| Compound | Space group | Case | Functional | Conduction-band effective mass [mₑ] | experimental value |
|---|---|---|---|---|---|
| zinc-blende BP | F-43m | at 8 GPa | PBE | 0.31 | BP (zincblende, F-43m) at ambient pressure: electron mass 0.67 m_e (300 K) |
| ordered Cd0.5Zn0.5Se | P-4m2 | - | PBEsol | 0.07 | - |